With r2SCAN meta-GGA, we obtain for the Mössbauer signal from 193Ir nuclei in Y₂Ir₃Ge₅ (space group Ibam) a mean isomer shift against Ir metal of -0.02 mm/s.